First-principles data

## MgRuPdIn (No. 216)
r²SCAN results
length of lattice vector a: 6.345 angstrom
ρ_calc: 9.011 g cm⁻³
average nearest-neighbor distance ⟨dNN⟩: 2.748 angstrom
smallest first-neighbour distance of indium: 2.748 angstrom
longest In–X distance (X = first-shell neighbor): 2.748 angstrom

## Sr3Ir7Cu2 (No. 166), pressure: 2.5 GPa
LDA results
remark: doubtful
density of states N(E) averaged over approximately EF ± 0.4 eV: 1.003 states/eV per atom

## Tl3AuO6 (No. 2)
r²SCAN results
interband absorption edge: 0.30 eV
solar absorptance of an opaque sample: 74 %
T_vis of a 10 nm film: 60 %
width of the photon-energy range with hyperbolic dispersion: 0.00 eV
average interband ε₂ between 800 and 2500 nm: 1.1

## MnB4 (No. 58)
r²SCAN results
calculated bandgap: 0.00 eV

## Ni4GeSi3 (Pm)
r²SCAN results
shear modulus μ: 85.1 GPa
modulus of elasticity: 219 GPa
negative ratio of transverse to axial strain: 0.29
ρ_calc: 6.64 g cm⁻³
modulus of hydrostatic compression: 171 GPa
A^U: 1.7

## Ta2NbMoS8 (No. 25)
HSE06 results
size of the largest magnetic moment inside any niobium atomic sphere: 0.53 Bohr magnetons
size of the largest magnetic moment inside any tantalum atomic sphere: 0.12 Bohr magnetons

## LaAgTe2 (P2/m)
r2SCAN+rVV10 shifted to the HSE06 gap results
static refractive index n(0): 2.94
high-frequency dielectric constant ε∞: 8.62
index of refraction n for 589 nm light: 3.62
long-wavelength refractive-index anisotropy: 0.100
Δn at 589 nm: 0.199
direct absorption edge (α = 1 μm⁻¹): 1.89 eV

## Ca4Rh (I41/amd)
r²SCAN results
average Ca Bader charge: 0.95 e
average Rh Bader charge: -3.38 e